First-principles data

Hf5Mg (space group P-62m) was studied in r²SCAN (remark: metallic, and in good metals electrons carry most of the heat), where its K/G equals 1.66, its compressional wave velocity equals 3.93 km s⁻¹, its transverse elastic wave velocity vt equals 2.27 km s⁻¹, its average acoustic velocity equals 2.52 km s⁻¹, its Debye characteristic temperature equals 268 K and its κph,min equals 0.60 W m-1 K-1.
ZnGa7 (space group Fm-3m) was studied in r²SCAN (remark: metallic, and in good metals electrons carry most of the heat), where its K/G equals 10.1, its compressional wave velocity equals 3.21 km s⁻¹, its transverse elastic wave velocity vt equals 0.95 km s⁻¹, its average acoustic velocity equals 1.08 km s⁻¹, its Debye characteristic temperature equals 124 K and its κph,min equals 0.42 W m-1 K-1.
PdLaCaGe2 (space group C2/m) was studied in r²SCAN (remark: metallic, and in good metals electrons carry most of the heat), where its K/G equals 2.00, its compressional wave velocity equals 4.36 km s⁻¹, its transverse elastic wave velocity vt equals 2.39 km s⁻¹, its average acoustic velocity equals 2.66 km s⁻¹, its Debye characteristic temperature equals 276 K and its κph,min equals 0.62 W m-1 K-1.
Within r2SCAN+rVV10, MgLa2CaN (space group P4/mmm) (remark: metallic, and in good metals electrons carry most of the heat) is found to have a K/G of 1.61, a compressional wave velocity of 4.74 km s⁻¹, a transverse elastic wave velocity vt of 2.77 km s⁻¹, an average acoustic velocity of 3.07 km s⁻¹, a Debye characteristic temperature of 306 K and a κph,min of 0.64 W m-1 K-1.
Within r²SCAN, InPt8Sr3 (space group R3m) (remark: metallic, and in good metals electrons carry most of the heat) is found to have a K/G of 2.63, a compressional wave velocity of 3.88 km s⁻¹, a transverse elastic wave velocity vt of 1.95 km s⁻¹, an average acoustic velocity of 2.18 km s⁻¹, a Debye characteristic temperature of 242 K and a κph,min of 0.60 W m-1 K-1.
Within r²SCAN, Al2Co3Sc (space group P-3m1) (remark: metallic, and in good metals electrons carry most of the heat) is found to have a K/G of 1.40, a compressional wave velocity of 6.56 km s⁻¹, a transverse elastic wave velocity vt of 3.97 km s⁻¹, an average acoustic velocity of 4.39 km s⁻¹, a Debye characteristic temperature of 561 K and a κph,min of 1.5 W m-1 K-1.
Within r²SCAN, CaNi2In (space group Pmma) (remark: metallic, and in good metals electrons carry most of the heat) is found to have a K/G of 1.88, a compressional wave velocity of 4.49 km s⁻¹, a transverse elastic wave velocity vt of 2.50 km s⁻¹, an average acoustic velocity of 2.79 km s⁻¹, a Debye characteristic temperature of 317 K and a κph,min of 0.77 W m-1 K-1.
Sr3In2Sn4 (space group C2/m) was studied in r²SCAN (remark: metallic, and in good metals electrons carry most of the heat), where its K/G equals 1.96, its compressional wave velocity equals 3.38 km s⁻¹, its transverse elastic wave velocity vt equals 1.86 km s⁻¹, its average acoustic velocity equals 2.08 km s⁻¹, its Debye characteristic temperature equals 195 K and its κph,min equals 0.39 W m-1 K-1.